Computed values

r²SCAN gives CrRu2Rh2 intermetallic (I4/mmm) a calculated band gap of 0.00 eV.

r²SCAN gives lautite (CuAsS) (Pnma) a bulk over shear modulus of 2.21, a longitudinal sound speed of 5.00 km/s, a transverse sound speed of 2.66 km/s, a mean sound speed of 2.97 km/s, a Debye temperature of 330 K and a minimum lattice thermal conductivity of 0.80 W/(m K).

r²SCAN gives BaPa2F11 (barium protactinium fluoride) (Ibam) a magnetisation of 0.041 T and a spin polarisation at Fermi level of 100 %.

r²SCAN predicts that Mn3FeP4 (manganese iron phosphide) (Pm) has a formation energy of -0.53 eV/atom.

WC predicts that NbMn4Al (F-43m) has a net magnetic moment of 0.69 μB/atom.

r2SCAN with HSE06 band edges gives a vacant F site (VF) in SrY2F8 (strontium yttrium fluoride) (C2/m) (8j site at (0.19, 0.14, 0.57)) (remark: further charges may be stable) an emission width at 300 K (hole capture at charge 0) of 0.84 eV.

r²SCAN predicts that SrIn2 intermetallic (P6_3/mmc) has a resistivity times mean free path along worst axis of 203 ×10⁻¹⁶ Ω m².

r²SCAN predicts that Y2Ni3Al intermetallic (P6_3/mmc) has a resistivity times mean free path along worst axis of 18.3 ×10⁻¹⁶ Ω m².